DFT results

According to HSE06, Cd3Ca2SrO6 (space group C2/m) has a Ca–neighbour distance averaged over the 6 closest atoms of 2.387 Å and a Cd–neighbour distance averaged over the 6 closest atoms of 2.391 Å.